Formula & Space group & Method & Unit cell volume (20 atoms) [Å³] & Volume per atom [Å³] \\
\hline
KMo$_{2}$Cl$_{4}$F$_{3}$ & C2, monoclinic & r2SCAN & 421.2 & 21.06 \\